Simulation summary

1. UCr5P3 [P21/m]: DFT-r2SCAN E_hull 1 meV/atom, energy of cohesion 4.24 eV/atom, electronic density of states at the Fermi level N(E_F) 0.46 per eV per atom, band-structure Sommerfeld coefficient γ_band 9.81 mJ/(mol K²), mass density 7.62 g/cc, formation energy per atom including spin-orbit coupling -0.573 eV/atom